With DFT-r2SCAN, we obtain for barium hexafluorostannate (BaSnF6) (R-3m) a unit-cell volume (hexagonal axes) of 362.2 Å³ and a number of atoms in the cell of 24.
Calculations on ordered Mg0.5Zn0.5SnO3 (R3) with SevenNet-l3i5 (machine-learned potential) yield a unit-cell volume (hexagonal axes) of 355.0 Å³, a number of atoms in the cell of 30 and a volume per atom of 11.83 Å³.
Calculations on GaAuSeTe (R3m) with PBE+D3(BJ) yield a unit-cell volume (hexagonal axes, 12 atoms) of 300.3 Å³.
With DFT-r2SCAN, we obtain for Ir4CeB4 (P42/n) a unit-cell volume of 232.9 Å³ and a number of atoms in the cell of 18.
Calculations on lead metaborate (PbB2O4) (R3c) with DFT-r2SCAN yield a unit-cell volume (hexagonal axes) of 1599 Å³ and a number of atoms in the cell of 126.
Calculations on perovskite-type Sc3BIn with DFT-PBEsol yield a unit-cell volume (Z = 1) of 99.77 Å³.
Calculations on CoPt3Cu4 (C2) with DFT-PBEsol (remark: doubtful: it relaxed to a cell whose proportions differ from the given one's by over 8%) yield a unit-cell volume of 204.0 Å³ and a number of formula units Z of 2.
With DFT-r2SCAN, we obtain for lutetium sesquitelluride (Lu2Te3) (R-3) a unit-cell volume (hexagonal axes) of 1018 Å³ and a number of atoms in the cell of 30.